First-principles data

formula & symmetry & system & functional & result \\
\hline
pyrochlore Pb$_2$Ta$_2$O$_7$ & - & - & r2SCAN+rVV10 & formation enthalpy -2.50 eV/atom \\
Mn$_2$NbTe$_4$ & C2/m, #12 & - & HSE06 & net spin moment 1.28 μB per atom \\
bixbyite In2O3 & Ia-3 & Si on In's site next to Ti on In's site & PBE0 & (2+/3+) CTL above the VBM 0.62 eV \\
Ir$_2$HfAl & I4/mmm, #139 & - & r2SCAN & η of the EFG at Hf 0.00; zz component of the Al electric-field-gradient tensor in its principal axis system 0.40 ×10²¹ V/m²; η of the EFG at Al 0.00 \\